[PET-MAD-S 1.6 (machine-learned potential)] MgGaTlSe2Te2 (space group C2): cell volume V = 430.7 Å³, number of atoms in the cell = 14, volume per atom = 30.76 Å³
[PBEsol0] Ga7As4Sb3 (space group R3): volume of the conventional unit cell (hexagonal axes, 42 atoms) = 1026 Å³
[r2SCAN+rVV10] Ga2SeS2 (space group I41md): cell volume V = 486.6 Å³, number of formula units Z = 4, volume per atom = 24.33 Å³
[r2SCAN] zincblende InSb: volume of the conventional unit cell = 281.8 Å³, number of formula units Z = 4
[r2SCAN] Ag2Te3O8 (space group P21/c): volume of the unit cell = 802.9 Å³, number of formula units Z = 4
[r2SCAN+rVV10] nickel copper phosphide NiCu4P2 (space group I4/m): unit cell volume (Z = 4) = 366.0 Å³, volume per atom = 13.07 Å³
[r2SCAN] HP-Bi2O3 (space group P31c): volume of the unit cell (Z = 4) = 320.9 Å³, volume per atom = 16.04 Å³
[HSE06] praseodymium gallium oxide PrGaO3 (space group Pnma): unit cell volume (Z = 4) = 233.6 Å³, volume per atom = 11.68 Å³
[PBEsol] 2H-Ag: unit-cell volume = 33.41 Å³, number of atoms in the cell = 2
[PBEsol] copper gallium tungsten oxide CuGaW2O8 (space group C2/c): unit cell volume = 512.5 Å³, number of formula units Z = 4, volume per atom = 10.68 Å³
[PBE] manganese cobalt phosphide Mn2CoP (space group I-4): cell volume V = 373.4 Å³, number of formula units Z = 8
[EAM (force field)] monoclinic TaNi3: volume of the unit cell = 190.2 Å³, number of formula units Z = 4, volume per atom = 11.89 Å³